Crystal	Functional	Result
monoclinic Lu2WO6(001)/cubic PbSe(110) interface	r2SCAN+rVV10	shortest distance across 2.25 Å
hexagonal close-packed Lu(10-10)/rhombohedral BaTiO3(11-20) interface	r2SCAN+rVV10	shortest distance across 2.09 Å; interface dipole 0.07 eV
tetragonal Mo2B(101)/cubic ZnS(110) interface	r2SCAN+rVV10	shortest distance across 2.12 Å; interface dipole -0.62 eV
orthorhombic Ni2Si(100)/rhombohedral YOF(01-12) interface	r2SCAN+rVV10	shortest distance across 1.90 Å; interface dipole 1.19 eV